First-principles data

| Crystal | Space group | Theory | Cell volume V [Å³] | Number of formula units Z |
|---|---|---|---|---|
| ZnSnO₂ | P4/nmm | rev-vdW-DF2 | 136.7 | 2 |